Calculated properties

compound, space group, functional, intraband plasma frequency [eV], rms electron group velocity at EF [×10⁵ m/s], ρ0 × λ [×10⁻¹⁶ Ω m²], smallest principal plasma frequency [eV], "ωp,max [eV]", resistivity scaling figure of merit ρλ for the best axis [×10⁻¹⁶ Ω m²]
Al₄Co₅Mg, P4/mmm, DFT-r2SCAN, 3.28, 4.63, 22.9, 2.80, 3.49, 20.3
YZn8, I4/mmm, DFT-r2SCAN, 5.52, 8.45, 15.4, 4.78, 6.76, 11.1
Fe₂PdRh₅, I4/mmm, DFT-r2SCAN, 5.55, 4.74, 8.17, 5.37, 5.64, 8.01
O₈Pa₃Th, R3̄m, DFT-r2SCAN, 1.63, 1.75, 36.1, 0.51, 1.96, 24.7
Ca2Mg5Ag4, Fmmm, DFT-r2SCAN, 4.97, 6.79, 14.7, 4.53, 5.75, 11.4
Au₃BaMg₆, P2₁/m, DFT-r2SCAN, 3.76, 5.42, 20.4, 2.65, 5.00, 12.4
La₂Ni₃Sn₅, Ibam, DFT-r2SCAN, 2.88, 4.49, 28.7, 2.29, 3.35, 21.6
LaNi₂SbSn, P4/nmm, DFT-r2SCAN, 4.32, 5.44, 15.2, 3.77, 4.57, 13.4
FeCo3, P2/m, DFT-r2SCAN, 7.15, 5.38, 7.10, 6.93, 7.30, 6.12
Cu₄Pd₈Y, I4/mmm, DFT-r2SCAN, 3.97, 4.90, 16.3, 3.80, 4.28, 13.3
Bi₄Pd₂Sr₃, C2/m, r2SCAN+rVV10, 1.52, 3.62, 87.9, 0.73, 2.00, 55.9
Ga₂O₆Ti₇, C2/m, DFT-r2SCAN, 1.91, 2.24, 32.1, 1.03, 2.48, 19.0
BHf₄In₂N, P3̄m1, DFT-r2SCAN, 3.61, 5.15, 20.0, 2.20, 4.14, 15.7
Ga₅HfRu₆, Cmmm, DFT-r2SCAN, 4.47, 3.65, 10.5, 3.98, 4.73, 9.57
NbRh2Pt, P4/mmm, DFT-r2SCAN, 4.82, 4.21, 10.3, 4.68, 4.88, 9.96
Mg₃Sc₄Th, P4/mmm, DFT-r2SCAN, 3.13, 3.05, 16.6, 2.76, 3.29, 15.5